We ran PBE+D3(BJ) on HfPtS4 (P2/m) (+1.6% biaxial strain in the (100) plane) and found that its energy difference ΔE with respect to the unstrained lattice is 4.421 meV per atom and its average in-plane stress (tensile positive) is 2.274 GPa. We ran LDA on TaV2W3 (Cmmm) (+1.5% uniaxial strain along [100], other dimensions held) (remark: doubtful) and found that its energy difference ΔE with respect to the unstrained lattice is 3.977 meV per atom. When α-elemental magnesium ((0001)-plane biaxial strain: +1.5%) is calculated with r2SCAN (remark: doubtful), the energy difference ΔE with respect to the unstrained lattice is 3.244 meV per atom. When trigonal SrGaSiH (No. 156) ((0001)-plane biaxial strain: +2%) is calculated with PET-MAD-S 1.6 (machine-learned potential), the energy difference ΔE with respect to the unstrained lattice is 6.394 meV per atom and the average in-plane stress (tensile positive) is 2.641 GPa. We ran PBE+D3(BJ) on trigonal InGaSSe (No. 156) ((0001)-plane biaxial strain: -1.2%) and found that its energy difference ΔE with respect to the unstrained lattice is 2.283 meV per atom and its average in-plane stress (tensile positive) is -1.212 GPa. When Al (aluminium) (-2% [001] uniaxial strain) is calculated with PBE (remark: doubtful), the energy difference ΔE with respect to the unstrained lattice is 2.628 meV per atom. We ran PET-OMAD-S (machine-learned potential) on monoclinic In4Al2N5P (No. 8) ((001)-plane biaxial strain: +3.6%) and found that its energy difference ΔE with respect to the unstrained lattice is 27.55 meV per atom and its average in-plane stress (tensile positive) is 7.838 GPa. When tetragonal LaYAl2O6 (No. 121) (under biaxial strain of -3% in the (001) plane, other dimensions fixed) is calculated with PET-OMat-S (machine-learned potential), the energy difference ΔE with respect to the unstrained lattice is 27.97 meV per atom and the average in-plane stress (tensile positive) is -15.10 GPa. When Mg3Sb2 (P-3m1) (-0.5% uniaxial strain along [11-20]) is calculated with r2SCAN, the energy difference ΔE with respect to the unstrained lattice is 0.113 meV per atom and the σ (uniaxial, tension positive) is -0.275 GPa.